Computed values

Within r²SCAN, Mg2NiAs2 in P6_3/mmc, No. 194 (remark: metallic, and in good metals electrons carry most of the heat) is found to have a B/G ratio of 2.37, a longitudinal sound velocity vL of 5.14 km/s, a shear wave velocity of 2.67 km/s, a Debye-averaged speed of sound of 2.99 km/s, a Debye temperature of 346 K and a minimum phonon thermal conductivity of 0.88 W/m·K.